Simulation summary

formula  space group  functional  remark  result
YAgS2 (yttrium silver sulfide)  P-42_1m  r2SCAN  without LO-TO splitting  highest optical phonon frequency at Γ 323 cm^-1
Y8Ge3AsS4  R-3m  r2SCAN  -  reflectance at 450 nm 32 %; reflectance at 550 nm 34 %; reflectance at 633 nm 36 %; reflectance at 650 nm 36 %